DFT results

Calculations on C6H12PN3S (#160) with r2SCAN+rVV10 yield a C–H nearest-neighbor distance of 1.09 angstrom, a C–N nearest-neighbor distance of 1.47 angstrom, a C–P nearest-neighbor distance of 1.83 angstrom and a P–S nearest-neighbor distance of 1.96 angstrom.

Calculations on Mo2Cr3Fe (#166) with DFT-r2SCAN yield a dNN(Cr–Cr) of 2.35 angstrom, a Cr–Fe nearest-neighbor distance of 2.43 angstrom and a Mo–Fe nearest-neighbor distance of 2.77 angstrom.

Calculations on Y3Sc (#59) with DFT-r2SCAN yield a dNN(Y–Y) of 3.48 angstrom and an Y–Sc nearest-neighbor distance of 3.51 angstrom.

Calculations on ScNi2Sb2 (#129) with DFT-r2SCAN yield a Ni–Sb nearest-neighbor distance of 2.43 angstrom and a Sc–Ni nearest-neighbor distance of 2.95 angstrom.

With DFT-r2SCAN, we obtain for Pd2PtAg2 (#166) a Pd–Pt nearest-neighbor distance of 2.79 angstrom and a dNN(Ag–Ag) of 2.80 angstrom.

Calculations on C4H5CdClN2O3 (P21/c) with r2SCAN+rVV10 yield an O–H nearest-neighbor distance of 0.97 angstrom, a N–H nearest-neighbor distance of 1.02 angstrom, a C–H nearest-neighbor distance of 1.08 angstrom, a C–O nearest-neighbor distance of 1.26 angstrom, a dNN(N–N) of 1.33 angstrom and a C–N nearest-neighbor distance of 1.34 angstrom.

With DFT-r2SCAN, we obtain for RbSc(SeO4)2 (#147) a Se–O nearest-neighbor distance of 1.61 angstrom, a Sc–O nearest-neighbor distance of 2.09 angstrom and a Rb–O nearest-neighbor distance of 3.10 angstrom.

With DFT-r2SCAN, we obtain for Pt12ZnSn3 (#123) a dNN(Pt–Pt) of 2.75 angstrom, a Pt–Zn nearest-neighbor distance of 2.75 angstrom and a Pt–Sn nearest-neighbor distance of 2.81 angstrom.

Calculations on NiIrCu2 (#99) with DFT-r2SCAN yield a Ni–Cu nearest-neighbor distance of 2.49 angstrom, a dNN(Cu–Cu) of 2.50 angstrom and a Ni–Ir nearest-neighbor distance of 2.54 angstrom.

With DFT-r2SCAN, we obtain for ZrCuIn (#63) a Zr–Cu nearest-neighbor distance of 2.73 angstrom and a Cu–In nearest-neighbor distance of 2.77 angstrom.

Calculations on La2Pt4AsP3 (#115) with DFT-r2SCAN yield a Pt–P nearest-neighbor distance of 2.40 angstrom, a Pt–As nearest-neighbor distance of 2.48 angstrom and a La–Pt nearest-neighbor distance of 3.24 angstrom.

Calculations on RbKCaH4 (#107) with DFT-r2SCAN yield a Ca–H nearest-neighbor distance of 2.22 angstrom, a K–H nearest-neighbor distance of 2.80 angstrom and a Rb–H nearest-neighbor distance of 2.80 angstrom.

Calculations on distrontium rhodate (#139) with DFT-r2SCAN yield a Rh–O nearest-neighbor distance of 1.94 angstrom and a Sr–O nearest-neighbor distance of 2.43 angstrom.

Calculations on MgHg4Te5 (P3m1) with r2SCAN+rVV10 yield a Mg–Te nearest-neighbor distance of 2.79 angstrom and a Hg–Te nearest-neighbor distance of 2.82 angstrom.

Calculations on Na2TlPuBr8 (#10) with r2SCAN+rVV10 yield a Tl–Br nearest-neighbor distance of 2.67 angstrom, a Pu–Br nearest-neighbor distance of 2.80 angstrom and a Na–Br nearest-neighbor distance of 2.86 angstrom.

With r2SCAN+U+rVV10, we obtain for InPuVCl6 (P-31c) a V–Cl nearest-neighbor distance of 2.50 angstrom, a Pu–Cl nearest-neighbor distance of 2.73 angstrom and an In–Cl nearest-neighbor distance of 3.12 angstrom.